[SevenNet-0 (machine-learned potential)] Cu5Ge (space group R32, rhombohedral), biaxially strained by +2.4% in the (0001) plane, cell otherwise fixed: lowest optical phonon at the zone centre (negative if imaginary) = 75.39 cm⁻¹
[MACE-MPA-0 (machine-learned potential)] Cd2Cu5O7 (space group R3m): lowest optical phonon at the zone centre (negative if imaginary) = 13.72 cm⁻¹
[HSE06 hybrid DFT] NiIr2W (space group P4/mmm, tetragonal): lowest optical phonon at the zone centre (negative if imaginary) = -69.20 cm⁻¹
[EAM (force field)] MoAu2 (space group Fd-3m): lowest optical phonon at the zone centre (negative if imaginary) = 19.92 cm⁻¹